tetragonal FePt2Ag intermetallic (P4/mmm) by DFT-r2SCAN -> convex hull distance ΔE_hull 11 meV atom⁻¹, crystal binding energy relative to isolated atoms 4.95 eV/atom, electronic density of states at the Fermi level N(E_F) 0.37 per eV per atom, γ_bare 3.52 mJ/(mol K²), mass per unit volume 15.22 g/cm^3, formation energy with SOC -0.203 eV/atom
tetragonal Ti4Nb4Mo intermetallic (I4/mmm) by DFT-r2SCAN -> convex hull distance ΔE_hull 54 meV atom⁻¹, crystal binding energy relative to isolated atoms 5.55 eV/atom, electronic density of states at the Fermi level N(E_F) 1.43 per eV per atom, γ_bare 30.42 mJ/(mol K²), mass per unit volume 7.03 g/cm^3